Computed values

Calculations on Zn2SeTe in P-4m2 with PBEsol yield a volume of the conventional unit cell of 100.5 Å³ and a number of formula units Z of 1. With PBEsol, we obtain for Al4 Cu2 Ni1 Rh1 in Immm a unit cell volume of 405.0 Å³ and a number of formula units Z of 4. With HSE06, we obtain for Fe1 Mn2 Ni1 in Pmm2 a cell volume V of 40.07 Å³, a number of atoms in the cell of 4 and a volume per atom of 10.02 Å³. With AM05, we obtain for Cu2 Ga1 La1 in P6_3/mmc a cell volume V (Z = 2) of 151.4 Å³ and a volume per atom of 18.93 Å³. Calculations on C1 Si3 in P-3m1 with PBE yield a cell volume (Z = 2) of 118.7 Å³. With r2SCAN+D4, we obtain for niter (KNO3) a unit cell volume of 305.0 Å³ and a number of atoms in the cell of 20. With LDA, we obtain for Hf3 O8 Ti1 in Immm a cell volume of 279.6 Å³ and a number of formula units Z of 2. With PBEsol+D3, we obtain for Ca1 Mg2 Te3 in P-3m1 a unit-cell volume (6 atoms) of 164.4 Å³ and a volume per atom of 27.40 Å³. With PBE, we obtain for BaSrHf2O6 in P4/mmm a unit-cell volume of 146.0 Å³ and a number of formula units Z of 1. Calculations on Ge1 O4 Ti1 in Cmmm with PBEsol yield a unit cell volume (12 atoms) of 119.7 Å³ and a volume per atom of 9.971 Å³. With r2SCAN, we obtain for C2 Cr2 La2 N1 in C2/m a unit cell volume of 202.6 Å³ and a number of formula units Z of 2. Calculations on Au4 Rb4 S1 Se2 Te1 in Imm2 with MACE-MPA-0 (machine-learned potential) yield a cell volume of 850.3 Å³ and a number of atoms in the cell of 24. Calculations on I1 O2 Sb1 Th2 in P4mm with PBEsol yield a unit-cell volume (6 atoms) of 128.5 Å³ and a volume per atom of 21.42 Å³. Calculations on Y3MoO6 in R-3 with r2SCAN+U yield a unit cell volume (hexagonal axes) of 853.2 Å³, a number of atoms in the cell of 60 and a volume per atom of 14.22 Å³. Calculations on Ag2CuAl in P4mm with r2SCAN yield a unit cell volume of 60.51 Å³ and a number of atoms in the cell of 4. With AM05, we obtain for As2 Ge1 Sn1 in I-42d a unit-cell volume of 399.2 Å³ and a number of formula units Z of 4.